First-principles data

crystal; space group; functional; Sommerfeld constant γ [mJ/(mol K²)]
TcIr7 intermetallic; Fm-3m; PBEsol with the coupling to phonons; 24.75
thorium beryllium boride (ThBeB); P-6m2; PBEsol with the coupling to phonons; 9.28
L12 AuPd3; -; PBEsol with the coupling to phonons; 15.70
lithium scandium silicide (LiScSi); P4/nmm; PBEsol with the coupling to phonons; 3.56
PdAuBi2 intermetallic; P-3m1; PBEsol with the coupling to phonons; 5.97
NaSrAu4; Imm2; PBEsol with the coupling to phonons; 4.84
Ca2Rh3P; R-3m; PBEsol with the coupling to phonons; 11.72
thorium tin antimonide (ThSnSb); P4/nmm; PBEsol with the coupling to phonons; 6.76